DFT results

Within N12-SX, the (001) facet of La2 O6 Sn1 Sr1 (P21/c) (12.0 Å film) is found to have a surface ionization potential of 5.74 eV.
Within r2SCAN, HfTi4Rh (C2/m) is found to have a Vzz at the Hf nucleus of 8.79 ×10²¹ V/m², a ηQ(Hf) of 0.62, an absolute value of eQV_zz/h at the hafnium nucleus of 717 MHz, a highest Hf NQR frequency of 147 MHz, a Vzz at the Rh nucleus of -4.24 ×10²¹ V/m² and a ηQ(Rh) of 0.71.
Au4 Ca1 Ga2 Sn1 (R-3m) was studied in HSE06, where its calculated electronic band gap equals 0.00 eV.
Within r2SCAN, InAlP2 (P-4m2) is found to have a mean coefficient of linear thermal expansion at 1000 K of 5.4 10⁻⁶/K and a mean coefficient of linear thermal expansion at 1300 K of 5.4 10⁻⁶/K.
C1 Cr1 Hf1 (P-62m) was studied in r2SCAN, where its absolute value of the spin moment μS at the Cr site (SOC included) equals 1.54 μB and its total spin moment M_spin with spin–orbit coupling (SOC) equals 1.51 μB per formula unit.
Within PBEsol, Ga1 Ge1 Pt6 (I-42m) is found to have a DOS within ~0.2 eV of EF of 0.541 states/eV per atom.
C7H6CuMo2N4O7 (P-1) was studied in r²SCAN+rVV10, where its atomic volume equals 10.1 A^3/atom.
Within r2SCAN, Au1 Pt1 Y1 (I4mm) is found to have an enthalpy of formation of -0.99 eV per atom.